First-principles data

With r2SCAN+rVV10, we obtain for AlAgK2As2 (Ibam) a V/N of 24.7 Å^3/atom.
Calculations on CsInC2O6 (R-3c) with r2SCAN yield a mean sound velocity (Debye average) of 2.44 km s⁻¹, a longitudinal sound velocity along the fastest direction of 5.02 km s⁻¹, a minimum sound velocity over all directions of 1.75 km s⁻¹, an acoustic impedance Z (polycrystal) of 17.7 MRayl and a κ_min (Cahill, 300 K) of 0.75 W/(m K).
Calculations on MgScSi (Pnma) with r2SCAN yield a V/N of 19.0 Å^3/atom.
Calculations on rocksalt ScS (Fm-3m) (at 7.5 GPa) with PET-OMAD-S (machine-learned potential) yield an incompressibility of 137 GPa.